DFT results

Calculations on Na4LiCe3S8 (space group R-3m) with r2SCAN meta-GGA yield a degree of spin polarization of the current of 100 %.
Calculations on m = 8 monophosphate tungsten bronze W4O10(PO4) with r²SCAN+U yield a degree of spin polarization of the current of 95 %.
Calculations on SrEuMnO4 (space group I4mm) with r²SCAN+U yield a degree of spin polarization of the current of -97 %.
With r²SCAN+rVV10, we obtain for Br6 Li1 Pu2 (space group P-31m) a degree of spin polarization of the current of 100 %.
With r²SCAN+U, we obtain for SrLa2Mn2O7 (space group I4/mmm) a degree of spin polarization of the current of 100 %.
Calculations on Na3 Pu2 Se6 V1 (space group C2/m) with r2SCAN meta-GGA yield a degree of spin polarization of the current of 100 %.
Calculations on Am3 O6 Rb2 (space group C2/m) with r2SCAN meta-GGA yield a degree of spin polarization of the current of 100 %.
With r²SCAN+U, we obtain for Br8 Pu2 Tl3 (space group C2/m) a degree of spin polarization of the current of 100 %.